KYP2O6 (C2/c) was studied in DFT (r2SCAN), where its energy offset between the first and second valence bands equals 0.07 eV. B2 uranium monobismuthide was studied in r²SCAN+rVV10, where its net magnetization equals 0.64 T and its spin polarization of the density of states at the Fermi level equals 52 %. The 99Ru Mössbauer spectrum of Nb6FeRu5 (C2/m) was studied in DFT (r2SCAN), where its average isomer shift relative to Ru metal equals 0.05 mm/s. BaGdKO6W (No. 216) was studied in DFT (r2SCAN), where its TC equals 0.74 K, its mean-field ordering temperature equals 0.98 K, its Curie–Weiss temperature equals 0.98 K, its spin wave (SW) bandwidth WSW equals 0.11 meV, its spin-wave exchange stiffness D equals 0.35 meV Å² and its magnetic exchange stiffness (Aex) equals 0.01 pJ/m. Within DFT (r2SCAN), Cd2HgMg2S5 (No. 119) (at 1.5 GPa) is found to have an a-axis length of 4.079 Å, a c-axis length of 28.63 Å, a density of 4.421 g/cm³, a ⟨dNN⟩ of 2.480 Å and a mean bond length between the Cd site and its 4 nearest neighbours of 2.522 Å. Within r²SCAN + SOC, conduction electrons in lanthanum(III) hydride (No. 225) (remark: The undoped crystal's own electrons and holes change the coefficient by 10 μV/K or more up to 10¹⁹ per cm³ at 300 K, up to 10²⁰ at 600 K and up to 10²⁰ at 900 K, and the second set's often at heavier doping and lower temperature too. Those values, of which some even have their sign reversed, hang on the gap, and on giving electrons and holes the same relaxation time. r2SCAN usually makes a gap too narrow. HSE06 gives these bands a gap of 0.21 eV) is found to have a peak τ-scaled power factor σS²/τ at 300 K of 29 ×10¹⁰ W/(m K² s), a peak τ-scaled power factor σS²/τ at 600 K of 91 ×10¹⁰ W/(m K² s) and a peak τ-scaled power factor σS²/τ at 900 K of 150 ×10¹⁰ W/(m K² s). Within r²SCAN+D4, F on the O site (F_O) in ClCuO2Sr2 (No. 166) (1 in 8) is found to have a net μ_spin per cell of 1 μB and a largest local magnetic moment (spin contribution) of 0.202 μB. BiScS3 (P21/m) was studied in GW (G₀W₀@r²SCAN), where its computed minimum direct band gap equals 2.40 eV, its QP weight at the VBM equals 0.76, its quasiparticle renormalization factor Z at the CBM equals 0.77, its computed band gap with SOC equals 1.80 eV and its computed min. direct gap (incl. SOC) equals 2.13 eV. Within hybrid DFT (HSE06), a pair made of Mg on the Zr site and La on the Zr site (Mg_Zr–La_Zr) in monoclinic zirconium oxide (No. 14) (remark: the host may rearrange around La_Zr–Mg_Zr(+1); a lower state of La_Zr–Mg_Zr(+1) may be missing; the host may rearrange around La_Zr(+2); the host may rearrange around Mg_Zr(+2)) is found to have a pair binding energy (Fermi level at the host's own trapped hole's level, isolated defects minus complex) of 0.76 eV. Au4In3Sb3 (No. 156) was studied in DFT (r2SCAN), where its unscreened plasma energy of the conduction electrons equals 4.50 eV, its minimum unscreened plasma energy over polarizations equals 4.24 eV, its ħω of the lowest plasmon equals 12.03 eV, its −ε1/ε2 at 633 nm equals 0.67, its αs (opaque sample) equals 27 % and its luminous transmittance of a 10 nm thick film equals 18 %. the Co2FeAl(111)/thallium(III) fluoride (101) interface was studied in r²SCAN+rVV10 (remark: this method failed a lab check: work of separation), where its work of separation W_sep equals 4.44 J m⁻². Be3Mn12Nb8Zn (No. 10) (double counting: fixed, bands: pbesol, kelvin: 600) was studied in PBEsol+DMFT at 600 K with a fixed double counting, where its minimum of the magnetic-ion character at the VBM and at the CBM (DMFT, 0 if gapless or if the gap is set by a wide band) equals 0.00 %.